| Crystal | Space group | Case | Functional | Remark | Result |
|---|---|---|---|---|---|
| Nd(SO4)(OH) | P21/c | Ca on Nd's site | DD-RSH-CAM | further charges may be stable; 4f levels left out | (0/−1) level relative to the valence band maximum 2.73 eV; (0/−1) level's depth below the conduction band minimum 6.88 eV |
| ScGeSbO6 | P42nm | Sb vacancy | r2SCAN with HSE06 band edges | - | (0/−1) level relative to the valence band maximum 1.48 eV; (0/−1) level's depth below the conduction band minimum 2.31 eV; (−1/−2) level relative to the valence band maximum 2.11 eV; (−1/−2) level's depth below the conduction band minimum 1.68 eV |
| Cs2O2 | Immm | F incorporated on the O sublattice (FO) | DFT-HSE06 | further charges may be stable | (0/−1) level relative to the valence band maximum 1.22 eV; (0/−1) level's depth below the conduction band minimum 2.01 eV |
| Sr4Cu2O7 | P2_1/c | Sr vacancy (VSr), 4e site (0.29, 0.73, 0.44) | DFT-HSE06 | - | (0/−2) level relative to the valence band maximum 1.21 eV; (0/−2) level's depth below the conduction band minimum 0.96 eV |
| GaSe | C2/m | P on Se's site, site 4i at 0.34 0 0.32 | DFT-HSE06 | further charges may be stable | (0/−1) level relative to the valence band maximum 0.48 eV; (0/−1) level's depth below the conduction band minimum 1.68 eV |
| aktashite (Cu6Hg3As4S12) | - | Er incorporated on the Hg sublattice (ErHg) | r2SCAN with HSE06 band edges | further charges may be stable; 4f levels left out | (+1/−1) level relative to the valence band maximum 0.95 eV; (+1/−1) level's depth below the conduction band minimum 0.30 eV |
| ThNBr | P4/nmm | N on the Br site (NBr) | r2SCAN+rVV10 with HSE06 band edges | further charges may be stable | (+1/0) level relative to the valence band maximum 1.36 eV; (+1/0) level's depth below the conduction band minimum 2.27 eV; (0/−2) level relative to the valence band maximum 2.35 eV; (0/−2) level's depth below the conduction band minimum 1.28 eV |
| Ba5SnTe6 | C2/m | Sn on the Ba site (SnBa), 4g site at (0, 0.33, 0) | DFT-HSE06 | further charges may be stable | (+1/0) level relative to the valence band maximum 0.35 eV; (+1/0) level's depth below the conduction band minimum 1.95 eV |
| Li3HoSb2 | P-3m1 | Sb interstitial (Sb_i) | DFT-HSE06 | further charges may be stable; 4f levels left out | (0/−1) level relative to the valence band maximum 0.00 eV; (0/−1) level's depth below the conduction band minimum 0.14 eV |
| cubic La2O3 | Ia-3 | N on O's site | DFT-HSE06 | - | (+3/+2) level relative to the valence band maximum 1.16 eV; (+3/+2) level's depth below the conduction band minimum 3.79 eV; (0/−1) level relative to the valence band maximum 2.21 eV; (0/−1) level's depth below the conduction band minimum 2.73 eV |
| CaMgSe2 | R-3m | Li incorporated on the Ca sublattice (LiCa) | DFT-HSE06 | further charges may be stable | (+1/−1) level relative to the valence band maximum 0.15 eV; (+1/−1) level's depth below the conduction band minimum 3.21 eV |
| h-BN | - | B-C pair (BN–CN) | PBE0 | B_N–C_N(+3) may not be converged | (+3/+1) level relative to the valence band maximum 0.43 eV |
| beta-MgMoO4 | - | Mg vacancy (VMg), 4g site at (0, 0.18, 0) | r2SCAN with HSE06 band edges | further charges may be stable | (+3/+2) level relative to the valence band maximum 0.55 eV; (+3/+2) level's depth below the conduction band minimum 4.64 eV; (+2/0) level relative to the valence band maximum 1.15 eV; (+2/0) level's depth below the conduction band minimum 4.04 eV; (−1/−2) level relative to the valence band maximum 2.03 eV; (−1/−2) level's depth below the conduction band minimum 3.16 eV |
| monoclinic HfO2 | P2_1/c | H-N pair (H_i–N_i) | DFT-r2SCAN | H_i–N_i(-2) can rearrange into a lower defect; the host may rearrange around H_i–N_i(-2); H_i–N_i can rearrange into a lower defect | (0/−2) level relative to the valence band maximum 2.49 eV |
| BaCa5Te6 | C2/m | interstitial H atom (H_i) | r2SCAN+rVV10 with HSE06 band edges | - | (+1/−1) level relative to the valence band maximum 1.06 eV; (+1/−1) level's depth below the conduction band minimum 1.20 eV |
| langasite-type La3Ga5SnO14 | - | Mg incorporated on the Ga sublattice (MgGa), 3f position, fractional coordinates 0.76, 0, 0.5 | DFT-HSE06 | By its imaginary polar vibration the perfect crystal would distort at 0 K, and these numbers are for the undistorted form | (+1/0) level relative to the valence band maximum 0.95 eV; (+1/0) level's depth below the conduction band minimum 4.22 eV; (0/−1) level relative to the valence band maximum 1.02 eV; (0/−1) level's depth below the conduction band minimum 4.16 eV |
| Cs5BiMo4O16 | C2/c | Bi on the Cs site (BiCs), 4e site (0, 0.06, 0.25) | DFT-HSE06 | further charges may be stable | (+4/+2) level relative to the valence band maximum 0.92 eV; (+4/+2) level's depth below the conduction band minimum 3.95 eV; (+2/+1) level relative to the valence band maximum 3.43 eV; (+2/+1) level's depth below the conduction band minimum 1.44 eV; (+1/0) level relative to the valence band maximum 3.81 eV; (+1/0) level's depth below the conduction band minimum 1.06 eV |
| MgCd4Se5 | I-4 | Nd incorporated on the Cd sublattice (NdCd) | r2SCAN+rVV10 with HSE06 band edges | 4f levels left out | (+1/0) level relative to the valence band maximum 1.92 eV; (+1/0) level's depth below the conduction band minimum 0.02 eV |
| Sr4CaO5 | I4/m | La incorporated on the Sr sublattice (LaSr) | DD-RSH-CAM | further charges may be stable | (+1/0) level relative to the valence band maximum 6.50 eV; (+1/0) level's depth below the conduction band minimum 0.02 eV |
| Mg3P2 | Ia-3 | Si incorporated on the P sublattice (SiP), site at 0 0 0, multiplicity 8, Wyckoff letter a | DD-RSH-CAM | - | (+3/0) level relative to the valence band maximum 0.75 eV; (+3/0) level's depth below the conduction band minimum 1.83 eV; (0/−1) level relative to the valence band maximum 1.09 eV; (0/−1) level's depth below the conduction band minimum 1.48 eV |
| cubic Y2O3 | Ia-3 | Al on Y's site next to Ca on Y's site | PBE0 | the host may rearrange around Al_Y–Ca_Y(+1) | (+1/0) level relative to the valence band maximum 1.32 eV |
| Zn(NH3)CO3 | Pna21 | interstitial O | DFT-HSE06 | further charges may be stable | (0/−2) level relative to the valence band maximum 3.20 eV; (0/−2) level's depth below the conduction band minimum 2.60 eV |
| CdBeTe2 | I-42d | N incorporated on the Te sublattice (NTe) | r2SCAN+rVV10 with HSE06 band edges | - | (0/−1) level relative to the valence band maximum 0.06 eV; (0/−1) level's depth below the conduction band minimum 2.68 eV |
| diamond-cubic Ge | Fd-3m | interstitial Cl | DFT-HSE06 | - | (+1/0) level relative to the valence band maximum 0.77 eV; (+1/0) level's depth below the conduction band minimum 0.00 eV |
| PbFCl-type SrClF | - | F vacancy (VF) | r2SCAN with HSE06 band edges | - | (+1/0) level relative to the valence band maximum 5.35 eV; (+1/0) level's depth below the conduction band minimum 2.02 eV; (0/−1) level relative to the valence band maximum 6.91 eV; (0/−1) level's depth below the conduction band minimum 0.46 eV |
| Cu2Ga2SeS3 | C2 | Mg on Cu's site | DFT-HSE06 | - | (+1/0) level relative to the valence band maximum 1.91 eV; (+1/0) level's depth below the conduction band minimum 0.02 eV |
| hexagonal Y2O2S | - | Y interstitial (Y_i) | r2SCAN with HSE06 band edges | - | (0/−1) level relative to the valence band maximum 3.99 eV |
| diamond cubic Si | - | Zn-O pair (Zn_Si–O_i) | DFT-HSE06 | - | (0/−1) level relative to the valence band maximum 0.95 eV; (0/−1) level's depth below the conduction band minimum 0.20 eV; (−1/−2) level relative to the valence band maximum 0.97 eV; (−1/−2) level's depth below the conduction band minimum 0.18 eV |
| K3BAs2 | C2/c | Be incorporated on the B sublattice (BeB) | r2SCAN+rVV10 with HSE06 band edges | further charges may be stable | (0/−1) level relative to the valence band maximum 0.94 eV; (0/−1) level's depth below the conduction band minimum 1.16 eV |
| orthorhombic-I ZrO2 | Pbca | Cl incorporated on the O sublattice (ClO), Wyckoff 8c, x = 0.13, y = 0.71, z = 0.37 | r2SCAN with HSE06 band edges | further charges may be stable | (+1/0) level relative to the valence band maximum 4.77 eV; (+1/0) level's depth below the conduction band minimum 0.61 eV |
| high-pressure clinoenstatite (MgSiO3) | C2/c | Si vacancy | r2SCAN with HSE06 band edges | - | (+2/+1) level relative to the valence band maximum 0.64 eV; (+2/+1) level's depth below the conduction band minimum 6.00 eV; (+1/0) level relative to the valence band maximum 1.52 eV; (+1/0) level's depth below the conduction band minimum 5.11 eV; (0/−1) level relative to the valence band maximum 2.65 eV; (0/−1) level's depth below the conduction band minimum 3.99 eV |
| LuTaO4 | I4_1/a | O vacancy (VO) | DD-RSH-CAM | - | (+2/+1) level relative to the valence band maximum 4.29 eV; (+2/+1) level's depth below the conduction band minimum 2.95 eV; (+1/0) level relative to the valence band maximum 4.92 eV; (+1/0) level's depth below the conduction band minimum 2.31 eV |